Calculated properties

With DFT-PBEsol, we obtain for tetragonal La₄AuIn (P4/mmm) a conventional cell volume (Z = 2) of 348.7 Å³.

Calculations on orthorhombic KTiSn₂O₆ (Amm2) with DFT-PBEsol yield a conventional cell volume of 387.1 Å³ and a number of atoms in the cell of 20.

Calculations on trigonal Cd₃SSe₂ (P3m1) with DFT-PBEsol yield a conventional cell volume of 162.4 Å³ and a number of atoms in the cell of 6.

With MACE-MPA-0 (machine-learned potential), we obtain for orthorhombic YSc₂InN₄ (Pmmm) a conventional cell volume (8 atoms) of 101.6 Å³.